## VOF (P4_12_12, #92), transition: Curie
r2SCAN+rVV10 fit to orders, mean field results
Curie temperature T_C in the mean-field approximation (energy-mapping method): 291 K